First-principles data

| compound | symmetry | functional | result |
|---|---|---|---|
| trigonal Zn6Cu2Ni | P-3m1, no. 164 | DFT (r2SCAN) | ε″ (interband, 3 eV) 9.6; ε″ (interband, 5 eV) 6.4 |
| tetragonal PtPd9Y2 | P4/mmm, no. 123 | DFT (r2SCAN) | ε″ (interband, 3 eV) 20; ε″ (interband, 5 eV) 8.0 |
| cubic ytterbium | Fm-3m, no. 225 | DFT (r2SCAN) | ε″ (interband, 3 eV) 7.6; ε″ (interband, 5 eV) 1.7 |
| orthorhombic AlAgMg2 | Cmcm, no. 63 | DFT (r2SCAN) | ε″ (interband, 0.5 eV) 99; ε″ (interband, 0.75 eV) 81; ε″ (interband, 1 eV) 68; ε″ (interband, 1.25 eV) 52; ε″ (interband, 1.5 eV) 36; ε″ (interband, 2 eV) 27 |
| orthorhombic PbAu2Sr2 | Cmmm, no. 65 | DFT (r2SCAN) | ε″ (interband, 0.5 eV) 40; ε″ (interband, 0.75 eV) 15; ε″ (interband, 1 eV) 15; ε″ (interband, 1.25 eV) 14; ε″ (interband, 1.5 eV) 11; ε″ (interband, 2 eV) 10 |
| Ti4Co5In | P4/mmm | DFT (r2SCAN) | ε″ (interband, 0.5 eV) 45; ε″ (interband, 0.75 eV) 24; ε″ (interband, 1 eV) 12; ε″ (interband, 1.25 eV) 14; ε″ (interband, 1.5 eV) 17; ε″ (interband, 2 eV) 21 |
| La2Pd15Au2 | R-3m | DFT (r2SCAN) | ε″ (interband, 0.5 eV) 86; ε″ (interband, 0.75 eV) 52; ε″ (interband, 1 eV) 40; ε″ (interband, 1.25 eV) 28; ε″ (interband, 1.5 eV) 23; ε″ (interband, 2 eV) 19 |
| orthorhombic Zn5CuNi6 | Immm, no. 71 | DFT (r2SCAN) | ε″ (interband, 3 eV) 7.7; ε″ (interband, 5 eV) 7.8 |
| monoclinic Bi2In2PtSe2 | C2/m, no. 12 | r²SCAN+rVV10 | ε″ (interband, 0.5 eV) 22; ε″ (interband, 0.75 eV) 17; ε″ (interband, 1 eV) 14; ε″ (interband, 1.25 eV) 12; ε″ (interband, 1.5 eV) 11; ε″ (interband, 2 eV) 17 |
| monoclinic Hf4GeSe5 | C2/m, no. 12 | DFT (r2SCAN) | ε″ (interband, 0.5 eV) 6.7; ε″ (interband, 0.75 eV) 3.0; ε″ (interband, 1 eV) 5.5; ε″ (interband, 1.25 eV) 3.9; ε″ (interband, 1.5 eV) 8.4; ε″ (interband, 2 eV) 10 |
| monoclinic Al6ZnPd2 | C2/m, no. 12 | DFT (r2SCAN) | ε″ (interband, 0.5 eV) 125; ε″ (interband, 0.75 eV) 108; ε″ (interband, 1 eV) 88; ε″ (interband, 1.25 eV) 60; ε″ (interband, 1.5 eV) 40; ε″ (interband, 2 eV) 23 |
| tetragonal MgSc2YN | P4/mmm, no. 123 | DFT (r2SCAN) | ε″ (interband, 3 eV) 10; ε″ (interband, 5 eV) 6.8 |
| orthorhombic Au4Ba3Sb4 | Immm, no. 71 | r²SCAN+rVV10 | ε″ (interband, 3 eV) 11; ε″ (interband, 5 eV) 7.0 |
| tetragonal Cr2ThSi2 | I4/mmm, no. 139 | DFT (r2SCAN) | ε″ (interband, 0.5 eV) 15; ε″ (interband, 0.75 eV) 8.3; ε″ (interband, 1 eV) 13; ε″ (interband, 1.25 eV) 23; ε″ (interband, 1.5 eV) 20; ε″ (interband, 2 eV) 23 |
| orthorhombic Ga2AuPd8 | Immm, no. 71 | DFT (r2SCAN) | ε″ (interband, 0.5 eV) 83; ε″ (interband, 0.75 eV) 65; ε″ (interband, 1 eV) 45; ε″ (interband, 1.25 eV) 34; ε″ (interband, 1.5 eV) 29; ε″ (interband, 2 eV) 20 |
| Ca3Pt4Al7 | C2/m | DFT (r2SCAN) | ε″ (interband, 3 eV) 7.4; ε″ (interband, 5 eV) 5.9 |
| hexagonal Hf4SiC2P | P-6m2, no. 187 | DFT (r2SCAN) | ε″ (interband, 3 eV) 12; ε″ (interband, 5 eV) 8.3 |
| monoclinic Al2Zn7Ag3 | P2/m, no. 10 | DFT (r2SCAN) | ε″ (interband, 0.5 eV) 112; ε″ (interband, 0.75 eV) 81; ε″ (interband, 1 eV) 76; ε″ (interband, 1.25 eV) 62; ε″ (interband, 1.5 eV) 48; ε″ (interband, 2 eV) 28 |
| cubic YLa6S8 | Fm-3m, no. 225 | r²SCAN+rVV10 | ε″ (interband, 0.5 eV) 8.6; ε″ (interband, 0.75 eV) 5.7; ε″ (interband, 1 eV) 6.9; ε″ (interband, 1.25 eV) 2.7; ε″ (interband, 1.5 eV) 1.4; ε″ (interband, 2 eV) 1.5 |
| tetragonal FeCeSi | P4/nmm, no. 129 | DFT (r2SCAN) | ε″ (interband, 3 eV) 12; ε″ (interband, 5 eV) 8.8 |
| LaNi2P2 | I4/mmm | DFT (r2SCAN) | ε″ (interband, 3 eV) 9.7; ε″ (interband, 5 eV) 8.9 |
| tetragonal AgHf2Sc2 | I4/mmm, no. 139 | DFT (r2SCAN) | ε″ (interband, 3 eV) 9.3; ε″ (interband, 5 eV) 5.4 |
| monoclinic GaNi2P | P21/c, no. 14 | DFT (r2SCAN) | ε″ (interband, 0.5 eV) 57; ε″ (interband, 0.75 eV) 37; ε″ (interband, 1 eV) 26; ε″ (interband, 1.25 eV) 26; ε″ (interband, 1.5 eV) 24; ε″ (interband, 2 eV) 20 |
| orthorhombic GaPd8Te2 | Immm, no. 71 | DFT (r2SCAN) | ε″ (interband, 0.5 eV) 80; ε″ (interband, 0.75 eV) 42; ε″ (interband, 1 eV) 35; ε″ (interband, 1.25 eV) 30; ε″ (interband, 1.5 eV) 24; ε″ (interband, 2 eV) 22 |
| hexagonal Pd6CaSi4 | P-6m2, no. 187 | DFT (r2SCAN) | ε″ (interband, 3 eV) 11; ε″ (interband, 5 eV) 7.6 |
| Sc3Ni2Sn4 | C2/m | DFT (r2SCAN) | ε″ (interband, 0.5 eV) 37; ε″ (interband, 0.75 eV) 33; ε″ (interband, 1 eV) 25; ε″ (interband, 1.25 eV) 25; ε″ (interband, 1.5 eV) 20; ε″ (interband, 2 eV) 18 |
| Ca4Cu4Si3 | Cmcm | DFT (r2SCAN) | ε″ (interband, 0.5 eV) 47; ε″ (interband, 0.75 eV) 23; ε″ (interband, 1 eV) 22; ε″ (interband, 1.25 eV) 25; ε″ (interband, 1.5 eV) 20; ε″ (interband, 2 eV) 18 |
| monoclinic Sn2In2Au3 | C2/m, no. 12 | DFT (r2SCAN) | ε″ (interband, 3 eV) 8.6; ε″ (interband, 5 eV) 3.3 |
| Zr2RhIrGe2 | Pmc21 | DFT (r2SCAN) | ε″ (interband, 0.5 eV) 22; ε″ (interband, 0.75 eV) 15; ε″ (interband, 1 eV) 20; ε″ (interband, 1.25 eV) 30; ε″ (interband, 1.5 eV) 25; ε″ (interband, 2 eV) 21 |
| tetragonal In9La2Sr | P4/mmm, no. 123 | DFT (r2SCAN) | ε″ (interband, 3 eV) 6.2; ε″ (interband, 5 eV) 5.8 |
| tetragonal Zn2Ni5Ta | I4/mmm, no. 139 | DFT (r2SCAN) | ε″ (interband, 3 eV) 18; ε″ (interband, 5 eV) 8.0 |
| tetragonal Pd6ThY | P4/mmm, no. 123 | DFT (r2SCAN) | ε″ (interband, 0.5 eV) 7.7; ε″ (interband, 0.75 eV) 3.8; ε″ (interband, 1 eV) 1.7; ε″ (interband, 1.25 eV) 0.76; ε″ (interband, 1.5 eV) 1.8; ε″ (interband, 2 eV) 24 |